DFT results

crystal & space group & method & remark & result \\
\hline
orthorhombic CdSSe$_4$Zn$_4$ & Imm2 & r²SCAN+D3(BJ) & - & unit cell volume 456.7 Å³; number of formula units Z 2; volume per atom 22.83 Å³ \\
tetragonal AgO$_4$Ru & I-4 & PBEsol & doubtful & unit-cell volume 202.5 Å³; number of formula units Z 2 \\
orthorhombic NaO$_4$SnV & Pmc2$_1$ & PBE+U & - & volume of the unit cell 170.5 Å³; number of formula units Z 2; volume per atom 12.18 Å³ \\
Sc5Al2Sb & I4/mcm & r2SCAN & - & cell volume (32 atoms) 698.6 Å³ \\
monoclinic B$_4$N$_3$P & Cm & GFN1-xTB (tight binding) & - & conventional cell volume (16 atoms) 117.9 Å³ \\
cubic Ir$_4$MgY & F-43m & N12-SX & - & conventional cell volume (24 atoms) 413.9 Å³ \\
tetragonal Cd$_2$InLaSi & I4mm & PET-MAD-S 1.6 (machine-learned potential) & - & unit cell volume (Z = 2) 234.9 Å³ \\
Na2LiInBr6 & R3 & r²SCAN+D3(BJ)-ATM & - & conventional cell volume (hexagonal axes) 859.6 Å³; number of atoms in the cell 30 \\
Cu2O & Pn-3m & r2SCAN & - & volume of the unit cell (Z = 2) 77.14 Å³ \\
Ga3Al2P4N & R3m & PBEsol & - & volume of the unit cell (hexagonal axes) 554.5 Å³; number of atoms in the cell 30 \\
RbCaSbBr6 & P-31c & PBEsol & - & unit cell volume 691.6 Å³; number of formula units Z 2; volume per atom 38.42 Å³ \\
La5Ir19P12 & P-62m & r2SCAN & - & unit cell volume 569.5 Å³; number of atoms in the cell 36 \\
orthorhombic SiTaZr & Pnma & MACE-MPA-0 (machine-learned potential) & - & volume of the unit cell (12 atoms) 214.3 Å³ \\
Ti4O7 & P-1 & PBE+D3 & - & cell volume V 231.2 Å³; number of formula units Z 2 \\
hexagonal GaIr$_3$U$_2$ & P6$_3$/mmc & r2SCAN & - & cell volume V (12 atoms) 210.6 Å³ \\
tetragonal Bi$_4$Cd$_2$PbSn & I-4 & HSE06 & - & conventional cell volume (Z = 2) 622.9 Å³; volume per atom 38.93 Å³ \\